First-principles data

Compound & Space group & Functional & Total magnetic moment [μB/formula unit] \\
\hline
W$_3$Mo$_{13}$ & #38 & r2SCAN & 0.00 \\